Computed values

At the DD-RSH-CAM with spin-orbit coupling level, Sb2S5 (P2_1) shows a calculated band gap of 1.95 eV.
At the r²SCAN level, BaScO2F (P4/mmm) shows a field gradient Vzz (Ba) of -11.7 ×10²¹ V/m², a field gradient's asymmetry (Ba) of 0.00, a quadrupole coupling size (Ba) of 66.7 MHz, a highest NQR line (Ba) of 33.4 MHz, a field gradient Vzz (Sc) of 7.16 ×10²¹ V/m² and a field gradient's asymmetry (Sc) of 0.00.
At the r2SCAN+rVV10 and r2SCAN level, ZnIn3AsSe4 (P1) shows an electron Frohlich coupling of 0.326, an electron polaron binding of 8.2 meV, an electron polaron mass of 0.12 m_e, a hole Frohlich coupling of 0.731, a hole polaron binding of 19 meV and a mean longitudinal polar phonon of 25 meV.
At the r²SCAN level, CdSbP(001) surface (P4_1) shows a surface energy of 0.29 J/m2.
According to r2SCAN+rVV10, Pb2PdCl6 (P2_1/c) has an electron effective mass of 5.00 m_e.
At the r²SCAN level, SrAg10In2 (Fmmm) shows a volume of 20.2 Å³/atom.
According to r2SCAN+rVV10 shifted to the HSE06 gap, C22H20N2O3 (P1) has a refractive index at long wavelengths of 1.74, an electronic permittivity of 3.04, a refractive index at 589 nm of 1.78, a birefringence at long wavelengths of 0.100, a birefringence at 589 nm of 0.105 and a Abbe number of 25.
According to r²SCAN, Sc2CoIn8 (P4/mmm) has a magnetic moment of 0.00 μB/atom.